Calculated properties

crystal & symmetry & theory & result \\
\hline
ordered CdSe₀.₇₅Te₀.₂₅ & P3m1 & Stillinger-Weber (force field) & unit cell volume 233.3 Å³; number of atoms in the cell 8; volume per atom 29.16 Å³ \\
chalcopyrite BeGeN₂ & - & DFT-r2SCAN & unit cell volume (16 atoms) 147.0 Å³ \\